{"formula": "orthorhombic RhSr3O5", "sg": "Pnnm", "xc": "r²SCAN", "formation energy [eV/atom]": -2.4}
{"formula": "rhombohedral Ti18Mn3BaO38", "sg": "R-3", "xc": "r2SCAN+U", "formation energy [eV/atom]": -3.2}